Computed values

We ran r2SCAN+U on BaBe$_2$MnCl$_8$ (R$\bar{3}$, no. 148) and found that its energy above hull is 24 meV/atom and its density is 3.06 g/cm³. When Zr$_2$FeIr$_3$Si$_4$ (P$\bar{4}$m2, no. 115) is calculated with r2SCAN, the states at the Fermi level is 0.44 per eV per atom. When negative charge carriers (e⁻) in SrGaNbO$_5$ (C2/c, no. 15) is calculated with HSE06 + SOC, the Seebeck coefficient at 300 K (doping 1e+18 per cm³) is -516 μV/K, the Seebeck coefficient at 300 K (doping 1e+19 per cm³) is -322 μV/K, the Seebeck coefficient at 300 K (doping 1e+20 per cm³) is -154 μV/K and the Seebeck coefficient at 300 K (doping 1e+21 per cm³) is -79 μV/K. When Ta$_2$NiRu$_3$Zn$_2$ (Pn$\bar{3}$m, no. 224) is calculated with r2SCAN, the formation energy is -0.4 eV per atom. We ran HSE06 on Mg2InSbN4 (I-42m) and found that its calculated band gap is 2.1 eV. When K$_2$Cu$_2$ThS$_4$ (C2/m, no. 12) is calculated with r2SCAN, the energy above hull is 1 meV/atom, the cohesive energy is 4.45 eV/atom, the density is 4.51 g/cm³ and the formation energy with spin-orbit coupling is -1.425 eV/atom. We ran r2SCAN+U on V$_6$O$_{11}$F (P1, no. 1) and found that its electron density of states mass is 3.2 m_e, its effective density of conduction states at 300 K is 1.5e+20 per cm³, its distance to the next conduction band of its spin is 0.01 eV, its hole mass is 3.3 m_e, its hole density of states mass is 3.2 m_e and its effective density of valence states at 300 K is 1.4e+20 per cm³. We ran HSE06 on Si2CGe (Fmm2) and found that its lowest optical phonon at the zone centre (negative if imaginary) is 161.9 cm⁻¹. We ran HSE06 on InBiS$_2$ (R$\bar{3}$m, no. 166) (remark: doubtful: the gap is so narrow that the bands may be inverted) and found that its mean electron effective mass is 0.11 electron masses. When MgNbNi$_2$ (P4/mmm, no. 123) is calculated with r2SCAN, the reflectance (450 nm) is 49 %, the reflectance (550 nm) is 52 %, the reflectance (633 nm) is 60 % and the reflectance (650 nm) is 62 %. When Sr$_5$IrSnN$_2$ (P4/mmm, no. 123) is calculated with r2SCAN+rVV10, the plasma frequency is 0.91 eV, the rms Fermi velocity is 2.36 ×10⁵ m/s, the resistivity times mean free path is 157 ×10⁻¹⁶ Ω m², the lowest plasma frequency is 0.16 eV, the highest plasma frequency is 1.11 eV and the resistivity times mean free path along best axis is 107 ×10⁻¹⁶ Ω m². When a Ta$_2$Si/Si (111) Schottky contact, with Te segregation is calculated with r2SCAN, the interface energy is 1.51 J/m². When negative charge carriers (e⁻) in Ge$_2$OF$_4$ (Cc, no. 9) is calculated with r2SCAN + SOC, the Seebeck coefficient at 900 K (doping 1e+18 per cm³) is -708 μV/K, the Seebeck coefficient at 900 K (doping 1e+19 per cm³) is -510 μV/K, the Seebeck coefficient at 900 K (doping 1e+20 per cm³) is -312 μV/K and the Seebeck coefficient at 900 K (doping 1e+21 per cm³) is -122 μV/K. We ran r2SCAN on the (10-10) surface of Ba5Ga2Al3Sn (P-6m2) (ending in Al over Ba2Sn) and found that its work function is 2.7 eV. When Cs$_2$AgTaSe$_4$ (Fddd, no. 70) is calculated with PBEsol, the lowest optical phonon at the zone centre (negative if imaginary) is 14.33 cm⁻¹, the mean electronic relative permittivity is 4.579 and the long-wavelength refractive index (mean over directions) is 2.140. We ran HSE06 on In$_2$AlAs$_2$Sb (I$\bar{4}$m2, no. 119) (under 3 GPa pressure) and found that its calculated band gap is 1.0 eV. When Ba$_3$Au$_4$P$_2$ (C2/m, no. 12) is calculated with r2SCAN+rVV10, the reflectance (450 nm) is 43 %, the reflectance (550 nm) is 40 %, the reflectance (633 nm) is 37 % and the reflectance (650 nm) is 38 %. We ran r2SCAN on GaTiVO$_6$ (P4$_2$nm, no. 102) and found that its quadrupole coupling size (Ti) is 7.90 MHz, its highest NQR line (Ti) is 1.63 MHz, its field gradient Vzz (V) is 2.45 ×10²¹ V/m², its field gradient's asymmetry (V) is 0.60, its quadrupole coupling size (V) is 3.09 MHz and its highest NQR line (V) is 0.636 MHz. When galaxite (manganese aluminate) (300 K) is calculated with r2SCAN+U, the frequency below which heat is carried in 100 nm grains (50%) is 125 cm-1 and the frequency below which heat is carried in 100 nm grains (90%) is 388 cm-1. When YZr$_4$O$_9$ (P1, no. 1) is calculated with r2SCAN and PBEsol+U (remark: signs depend on the cell's orientation), the piezoelectric strain coefficient (d31) is -2.5 pC/N, the piezoelectric strain coefficient (d32) is -1.8 pC/N, the piezoelectric strain coefficient (d33) is 1.1 pC/N, the piezoelectric strain coefficient (d34) is -2.2 pC/N, the piezoelectric strain coefficient (d35) is 1.0 pC/N and the piezoelectric strain coefficient (d36) is -5.8 pC/N. When KIn$_5$I$_6$ (C2/m, no. 12) is calculated with r2SCAN+rVV10, the energy above hull is 56 meV/atom, the cohesive energy is 2.57 eV/atom, the density is 4.61 g/cm³ and the formation energy with spin-orbit coupling is -0.644 eV/atom. We ran r2SCAN on CaNi3CuB (P6/mmm) and found that its volume is 13 Å³ per atom. When ZnY$_2$O$_4$ (Fd$\bar{3}$m, no. 227) is calculated with PBEsol, the lowest optical phonon at the zone centre (negative if imaginary) is 40.82 cm⁻¹, the mean electronic relative permittivity is 4.274, the long-wavelength refractive index (mean over directions) is 2.067 and the birefringence (extraordinary less ordinary index) is 0.000. We ran r2SCAN on CaAc2PtO6 (P21/c) and found that its calculated least direct gap is 2.90 eV and its calculated band gap with spin-orbit coupling is 2.76 eV. When Ta2Ir2SnGe (Pm) is calculated with r2SCAN, the hole mass (along b) is 0.73 m_e, the hole mass (at 4° from the normal to the bc plane) is 0.82 m_e and the hole mass (at 4° from c) is 0.94 m_e. When Ti4C3 (C2/m) is calculated with r2SCAN, the density is 4.65 g/cm³, the energy above competing phases is 11 meV/atom, the cohesive energy is 6.88 eV/atom and the states at Fermi level is 0.37 per eV per atom. We ran HSE06 on Zn2GeAs4 (Pnma) and found that its calculated band gap is 1.0 eV. When Zr$_3$Ru$_4$Zn (R$\bar{3}$m, no. 166) is calculated with r2SCAN, the wavelength (dip in reflectance) is 700 nm and the reflectance (dip in reflectance) is 45 %. When CsAuI$_2$Cl (I4/mmm, no. 139) is calculated with r2SCAN+rVV10, the hole mass (in the ab plane) is 0.13 m_e and the hole mass (along c) is 2.5 m_e. When erbium bismuthide (Fm$\bar{3}$m, no. 225) is calculated with r2SCAN+rVV10, the shear modulus is 40 GPa and the Young's modulus is 99 GPa. When ThPd2Si2 (I4/mmm) is calculated with r2SCAN, the nearest neighbours (Si–Si) is 2.37 Å, the nearest neighbours (Pd–Si) is 2.49 Å and the nearest neighbours (Th–Si) is 3.21 Å. We ran r2SCAN with HSE06 band edges on Cl on O's site in SrVO2(SeO3)F (Pbca) (site 8c at 0.13 0.61 0.39) and found that its unpaired electrons (charge +1) is 0.00, its unpaired electrons (charge 0) is 1 and its unpaired electrons (charge -1) is 0.00.